DFT results

hexagonal RbScO2(0001) in P6_3/mmc | r2SCAN | surface energy: 0.64 J/m²
orthorhombic Hg2GeO4 in Fddd, electrons as charge carriers | HSE06 + spin-orbit coupling | Seebeck coefficient at 300 K (doping 1e+18 per cm³): -379 μV/K | Seebeck coefficient at 300 K (doping 1e+19 per cm³): -190 μV/K | Seebeck coefficient at 300 K (doping 1e+20 per cm³): -57 μV/K
InAlAs2(001) contacted by Sc5Sn3 | r²SCAN with HSE06 band edges (remark: this method failed its lab check) | electron barrier: 0.46 eV | hole barrier: 0.90 eV
tetragonal Rb2MgSiS4 in I-42m | PBEsol | lowest optical phonon at the zone centre (negative if imaginary): 56.14 cm⁻¹ | mean electronic relative permittivity: 4.154 | long-wavelength refractive index (mean over directions): 2.038 | birefringence (extraordinary less ordinary index): 0.101
monoclinic Rh2BiSb in P2_1/c | r2SCAN | mean Bader charge (Rh): -0.48 e | mean Bader charge (Bi): 0.46 e | mean Bader charge (Sb): 0.50 e
CrFe2CoP2 in Pmc21 | r2SCAN | electrons per atom (filled shells, P 3p): 3.8 | band centre from the Fermi level (filled shells, P 3p): -5.65 eV
monoclinic Ag3In(AsO4)2 in C2/m, holes | r²SCAN + spin-orbit coupling (remark: The undoped crystal's own electrons and holes change the coefficient by 10 μV/K or more up to 10¹⁸ per cm³ at 600 K and up to 10¹⁹ at 900 K, and the second set's often at heavier doping and lower temperature too. Those values, of which some even have their sign reversed, hang on the gap, and on giving electrons and holes the same relaxation time. r2SCAN usually makes a gap too narrow. HSE06 gives these bands a gap of 2.00 eV) | highest power factor over relaxation time (300 K): 10 ×10¹⁰ W/(m K² s) | highest power factor over relaxation time (600 K): 12 ×10¹⁰ W/(m K² s) | highest power factor over relaxation time (900 K): 11 ×10¹⁰ W/(m K² s)
tetragonal AgCd2GaS4 in I-42m, H_i center, defect formation energy minimized over growth conditions | r²SCAN with HSE06 band edges | formation energy with Fermi level in mid gap: 1.15 eV
NaTl2PaS4 in P2/m | r²SCAN+rVV10 shifted to the HSE06 gap | refractive index at long wavelengths: 2.58 | electronic permittivity: 6.66 | refractive index at 589 nm: 2.80 | birefringence at long wavelengths: 0.306 | birefringence at 589 nm: 0.406 | onset of direct absorption at 1 per μm: 2.64 eV
monoclinic Na2HfTe2S in C2/m | r²SCAN+rVV10 | mean Bader charge (Na): 0.85 e | mean Bader charge (Hf): 2.04 e | mean Bader charge (Te): -1.21 e | mean Bader charge (S): -1.32 e
monoclinic Sc2TiNbO7 in Cm | vdW-DF-cx (remark: doubtful: it includes the strain energy of another functional's geometry) | formation energy: -3.29 eV per atom
rhombohedral MgAl2S4 in R-3m, Be_Al center, defect formation energy minimized over growth conditions | r²SCAN+rVV10 with HSE06 band edges (remark: further charges may be stable) | formation energy with Fermi level in mid gap: -0.03 eV